First-principles data

r2SCAN run on Y3Ag2In3 [P-62m] finished: ħω_p = 4.08 eV, Fermi velocity v_F (rms) = 5.49 ×10⁵ m/s, λ × ρ_0 = 16.9 ×10⁻¹⁶ Ω m², lowest plasma frequency ω_p = 3.18 eV, maximum plasma energy ħω_p = 5.45 eV, resistivity–mean free path product along the best axis = 9.65 ×10⁻¹⁶ Ω m²
r2SCAN run on Zr3RhPt2In2Al [Amm2] finished: ħω_p = 2.97 eV, Fermi velocity v_F (rms) = 4.18 ×10⁵ m/s, λ × ρ_0 = 26.3 ×10⁻¹⁶ Ω m², lowest plasma frequency ω_p = 1.00 eV, maximum plasma energy ħω_p = 4.90 eV, resistivity–mean free path product along the best axis = 10.3 ×10⁻¹⁶ Ω m²
r²SCAN+U run on SnV6O12 [R-3] finished: ħω_p = 0.71 eV, Fermi velocity v_F (rms) = 0.92 ×10⁵ m/s, λ × ρ_0 = 98.1 ×10⁻¹⁶ Ω m², lowest plasma frequency ω_p = 0.67 eV, maximum plasma energy ħω_p = 0.73 eV, resistivity–mean free path product along the best axis = 92.8 ×10⁻¹⁶ Ω m²
r2SCAN run on Li2La3In4 [C2/m] finished: ħω_p = 1.14 eV, Fermi velocity v_F (rms) = 2.60 ×10⁵ m/s, λ × ρ_0 = 104 ×10⁻¹⁶ Ω m², lowest plasma frequency ω_p = 1.00 eV, maximum plasma energy ħω_p = 1.34 eV, resistivity–mean free path product along the best axis = 77.5 ×10⁻¹⁶ Ω m²
r2SCAN run on YNiCu [Pmma] finished: ħω_p = 4.03 eV, Fermi velocity v_F (rms) = 3.95 ×10⁵ m/s, λ × ρ_0 = 13.6 ×10⁻¹⁶ Ω m², lowest plasma frequency ω_p = 3.44 eV, maximum plasma energy ħω_p = 4.52 eV, resistivity–mean free path product along the best axis = 10.6 ×10⁻¹⁶ Ω m²
r2SCAN run on NiPtSi2 [P4mm] finished: ħω_p = 4.74 eV, Fermi velocity v_F (rms) = 6.74 ×10⁵ m/s, λ × ρ_0 = 17.7 ×10⁻¹⁶ Ω m², lowest plasma frequency ω_p = 4.51 eV, maximum plasma energy ħω_p = 5.16 eV, resistivity–mean free path product along the best axis = 14.1 ×10⁻¹⁶ Ω m²
r2SCAN run on Sr3Pd4In2 [C2/m] finished: ħω_p = 4.24 eV, Fermi velocity v_F (rms) = 6.07 ×10⁵ m/s, λ × ρ_0 = 17.6 ×10⁻¹⁶ Ω m², lowest plasma frequency ω_p = 2.66 eV, maximum plasma energy ħω_p = 5.62 eV, resistivity–mean free path product along the best axis = 10.8 ×10⁻¹⁶ Ω m²
r2SCAN run on Ti2VB6 [P6/mmm] finished: ħω_p = 5.36 eV, Fermi velocity v_F (rms) = 5.73 ×10⁵ m/s, λ × ρ_0 = 10.1 ×10⁻¹⁶ Ω m², lowest plasma frequency ω_p = 5.34 eV, maximum plasma energy ħω_p = 5.41 eV, resistivity–mean free path product along the best axis = 9.87 ×10⁻¹⁶ Ω m²
r2SCAN run on La4Ru2Ag [Cc] finished: ħω_p = 1.66 eV, Fermi velocity v_F (rms) = 2.24 ×10⁵ m/s, λ × ρ_0 = 42.4 ×10⁻¹⁶ Ω m², lowest plasma frequency ω_p = 1.39 eV, maximum plasma energy ħω_p = 1.94 eV, resistivity–mean free path product along the best axis = 33.8 ×10⁻¹⁶ Ω m²
r²SCAN+rVV10 run on In2Sn2Bi [P-3m1] finished: ħω_p = 8.16 eV, Fermi velocity v_F (rms) = 11.8 ×10⁵ m/s, λ × ρ_0 = 9.04 ×10⁻¹⁶ Ω m², lowest plasma frequency ω_p = 7.41 eV, maximum plasma energy ħω_p = 8.51 eV, resistivity–mean free path product along the best axis = 8.22 ×10⁻¹⁶ Ω m²
r2SCAN run on Ca2Co5B4 [Fmmm] finished: ħω_p = 2.94 eV, Fermi velocity v_F (rms) = 2.62 ×10⁵ m/s, λ × ρ_0 = 16.9 ×10⁻¹⁶ Ω m², lowest plasma frequency ω_p = 2.63 eV, maximum plasma energy ħω_p = 3.10 eV, resistivity–mean free path product along the best axis = 15.5 ×10⁻¹⁶ Ω m²
r2SCAN run on Pt4Cu7 [P-1] finished: ħω_p = 4.61 eV, Fermi velocity v_F (rms) = 4.74 ×10⁵ m/s, λ × ρ_0 = 12.2 ×10⁻¹⁶ Ω m², lowest plasma frequency ω_p = 4.29 eV, maximum plasma energy ħω_p = 4.89 eV, resistivity–mean free path product along the best axis = 11.0 ×10⁻¹⁶ Ω m²